Formula  Space group  Theory  Remark  Result
Mn$_{12}$Tl$_{3}$Al$_{14}$  P4/mmm, tetragonal  r2SCAN  -  conventional cell volume (29 atoms) 465.5 Å³; volume per atom 16.05 Å³
LiCu  P4/mmm, tetragonal  PBEsol  -  conventional cell volume (Z = 1) 24.66 Å³
tetragonal SrC$_{2}$  I4/mmm, tetragonal  PBEsol  -  conventional cell volume (Z = 2) 110.9 Å³; volume per atom 18.49 Å³
MgHgZn$_{2}$Se$_{4}$  P$\bar{4}$m2, tetragonal  r2SCAN  -  conventional cell volume 201.6 Å³; number of formula units Z 1
Ag$_{3}$In  P$\bar{3}$m1, trigonal  PBEsol  -  conventional cell volume 72.79 Å³; number of atoms in the cell 4
Au3AlGa2O6  C2/m  HISS  -  conventional cell volume (Z = 2) 277.7 Å³
Na$_{4}$LiCu$_{5}$O$_{6}$F$_{2}$  P2$_{1}$/m, monoclinic  r2SCAN  -  conventional cell volume 428.0 Å³; number of atoms in the cell 36
δ-AuSn  P6$_{3}$/mmc, hexagonal  revPBE+D3  -  conventional cell volume (4 atoms) 89.88 Å³
SrPdGa  P-62m  r2SCAN  -  conventional cell volume 199.9 Å³; number of formula units Z 3
Rh$_{3}$Co$_{2}$  R$\bar{3}$m, rhombohedral  MACE-MPA-0 (machine-learned potential)  -  conventional cell volume (hexagonal axes) 197.7 Å³; number of atoms in the cell 15
BaSm$_{2}$Ti$_{4}$O$_{12}$  Pm, monoclinic  PBE0  -  conventional cell volume 2074 Å³; number of atoms in the cell 171
Sn2SSe  R-3m  LDA  -  conventional cell volume (hexagonal axes) 292.3 Å³; number of atoms in the cell 12; volume per atom 24.36 Å³
C40 TaGe$_{2}$  -  r2SCAN+rVV10  -  conventional cell volume 143.0 Å³; number of formula units Z 3
tolbachite (CuCl$_{2}$)  C2/m, monoclinic  SCAN  -  conventional cell volume (Z = 2) 134.3 Å³; volume per atom 22.39 Å³
ordered Sn$_{0.125}$Si$_{0.875}$  P$\bar{4}$3m, cubic  r2SCAN  -  conventional cell volume 173.6 Å³; number of atoms in the cell 8
Na$_{2}$SnGeBr$_{6}$  R3, rhombohedral  HISS  doubtful: the cell's symmetry or starting geometry may have kept it from a lower structure  conventional cell volume (hexagonal axes) 936.0 Å³; number of formula units Z 3
Sc$_{2}$SbP  P6$_{3}$/mmc, hexagonal  HSE06  -  conventional cell volume 174.8 Å³; number of formula units Z 2
Nd4AsTe3  Cmmm  r2SCAN+rVV10  -  conventional cell volume 490.6 Å³; number of atoms in the cell 16
BaCa$_{2}$P$_{2}$  P$\bar{3}$m1, trigonal  PBEsol  -  conventional cell volume 149.2 Å³; number of atoms in the cell 5
AlBN$_{2}$  P$\bar{6}$m2, hexagonal  LDA  -  conventional cell volume 47.75 Å³; number of formula units Z 1; volume per atom 11.94 Å³
Ruddlesden-Popper Sr$_{3}$Fe$_{2}$O$_{6}$  -  r2SCAN  not the ground state  conventional cell volume 302.5 Å³; number of atoms in the cell 22; volume per atom 13.75 Å³
CdMg3O4  Amm2  PET-OMAD-S+D3(BJ) (machine-learned potential)  -  conventional cell volume (16 atoms) 211.5 Å³; volume per atom 13.22 Å³
Re$_{2}$OsGeAs$_{6}$  I4/mmm, tetragonal  r2SCAN+rVV10  -  conventional cell volume 671.6 Å³; number of atoms in the cell 40; volume per atom 16.79 Å³
GaAl$_{2}$N$_{3}$  P3m1, trigonal  PBEsol  -  conventional cell volume (Z = 1) 64.66 Å³; volume per atom 10.78 Å³
thiourea phase I (CH$_{4}$N$_{2}$S)  -  MACE-MPA-0+D3(BJ) (machine-learned potential)  -  conventional cell volume (Z = 4) 342.8 Å³
BaTe  Cmcm  r2SCAN+rVV10  -  conventional cell volume 320.7 Å³; number of formula units Z 4
ScHfTi5Nb  Amm2  MACE-MPA-0 (machine-learned potential)  -  conventional cell volume (16 atoms) 296.6 Å³
W$_{2}$Mo$_{2}$Ir$_{3}$Pt  Cmm2, orthorhombic  optB88-vdW  -  conventional cell volume (Z = 2) 243.6 Å³
ZnInAl$_{3}$  Cm, monoclinic  PBEsol  -  conventional cell volume 190.7 Å³; number of formula units Z 2; volume per atom 19.07 Å³
Cu$_{3}$Ag$_{3}$O$_{2}$  P1, triclinic  BEEF-vdW  -  conventional cell volume (Z = 1) 111.8 Å³
TaNb$_{3}$C$_{2}$P$_{2}$  P3m1, trigonal  HSE12+SOC  -  conventional cell volume (8 atoms) 106.8 Å³
Cu2SnWO6  R-3  PBEsol  -  conventional cell volume (hexagonal axes) 327.4 Å³; number of formula units Z 3